[SevenNet-0 (machine-learned potential)] Pd3W (Pmmn): unit-cell volume (8 atoms) = 122.0 Å³, volume per atom = 15.25 Å³
[vdW-DF2] GaInTi2 (P4/mmm): unit-cell volume = 74.67 Å³, number of formula units Z = 1, volume per atom = 18.67 Å³
[r2SCAN meta-GGA] η-Fe5Si3: unit-cell volume (Z = 2) = 182.7 Å³
[r2SCAN meta-GGA] Hg5S3Te2 (Imm2): unit-cell volume = 589.0 Å³, number of formula units Z = 2
[PET-OMat-S (machine-learned potential)] InBi (R-3m): unit-cell volume (hexagonal axes) = 182.7 Å³, number of atoms in the cell = 6, volume per atom = 30.45 Å³
[PET-OMat-S (machine-learned potential)] ZrWSn2Se8 (C2/m): unit-cell volume (Z = 2) = 659.3 Å³
[r²SCAN+rVV10] LiNaGeS3 (Cc): unit-cell volume = 530.9 Å³, number of formula units Z = 4
[revTPSS] Ti2Ga (P63/mmc): unit-cell volume = 94.14 Å³, number of atoms in the cell = 6
[GGA-PBE] Nb2ScRbO6 (I-42m): unit-cell volume = 252.8 Å³, number of atoms in the cell = 20, volume per atom = 12.64 Å³
[PET-OMAD-S (machine-learned potential)] Cd2STe (P-4m2): unit-cell volume = 116.8 Å³, number of atoms in the cell = 4
[MACE-MPA-0 (machine-learned potential)] Sc2CO (R-3m): unit-cell volume (hexagonal axes) = 327.1 Å³, number of atoms in the cell = 24
[r2SCAN meta-GGA] YFeCuSi2 (I-4m2): unit-cell volume (Z = 2) = 155.6 Å³, volume per atom = 15.56 Å³
[r²SCAN+U] NpU2Ba3O9 (C2/m): unit-cell volume (30 atoms) = 523.2 Å³
[rev-vdW-DF2] Si6Ge2CSn3 (Cm): unit-cell volume = 539.2 Å³, number of formula units Z = 2
[vdW-DF2] Co3V (P6_3/mmc): unit-cell volume (24 atoms) = 276.7 Å³, volume per atom = 11.53 Å³
[GGA-PBEsol] BaAgPbGa2 (Imm2) (remark: doubtful: it relaxed to a cell whose proportions differ from the given one's by over 8%): unit-cell volume = 249.9 Å³, number of formula units Z = 2